{"formula": "Li4NiSbO6", "sg": "C2, no. 5", "xc": "r²SCAN+U", "volume of the conventional unit cell [Å³]": 216.5, "number of atoms in the cell": 24}
{"formula": "Cu6NbVTe8", "sg": "P-4m2, no. 115", "xc": "DFT-PBEsol", "volume of the conventional unit cell (Z = 1) [Å³]": 396.3}